First-principles data

Within DFT (r2SCAN), RuSeS (No. 31) is found to have an EFG tensor eigenvalue V$_{zz}$ for S of 13.3 ×10²¹ V/m², a η of the EFG at S of 0.22, a magnitude of the S quadrupole coupling constant of 22.2 MHz and a highest pure quadrupole resonance frequency of sulfur of 11.2 MHz.